1. Sn5Se4S [#139]: r2SCAN+rVV10 compression modulus 56 GPa
2. La2SnSe5 [#55]: r2SCAN+rVV10 compression modulus 71 GPa
3. MgO [#194]: r²SCAN compression modulus 165 GPa [expt.: MgO (magnesiowustite): bulk modulus = 160 GPa (isothermal)]
4. CeOsSi [#129]: r²SCAN compression modulus 84 GPa
5. C7H3BrFNO3 [#4]: r2SCAN+rVV10 compression modulus 16 GPa
6. RuAuZn [#129]: r²SCAN compression modulus 171 GPa
7. C10H8CdClN3S [P-1]: r2SCAN+rVV10 compression modulus 17 GPa
8. L10 NbIr: revTPSS compression modulus 284 GPa [expt.: bulk modulus = 301 GPa (CuAu type)]